First-principles data

| compound | symmetry | functional | result |
|---|---|---|---|
| tetragonal Mg1 Pd3 Sn4 Sr2 | P$\bar{4}$m2 | r2SCAN meta-GGA | interband ε2 (3 eV) 6.6; interband ε2 (5 eV) 5.5 |
| hexagonal Cu1 Ga1 | P6/mmm | r2SCAN meta-GGA | interband ε2 (3 eV) 10; interband ε2 (5 eV) 7.0 |
| trigonal Ga2 Hf1 Mg1 Rh2 | P$\bar{3}$m1 | r2SCAN meta-GGA | interband ε2 (0.5 eV) 82; interband ε2 (0.75 eV) 33; interband ε2 (1 eV) 26; interband ε2 (1.25 eV) 21; interband ε2 (1.5 eV) 17; interband ε2 (2 eV) 15 |
| tetragonal Co1 Cu1 P1 | P4/nmm | r2SCAN meta-GGA | interband ε2 (0.5 eV) 25; interband ε2 (0.75 eV) 22; interband ε2 (1 eV) 19; interband ε2 (1.25 eV) 25; interband ε2 (1.5 eV) 25; interband ε2 (2 eV) 15 |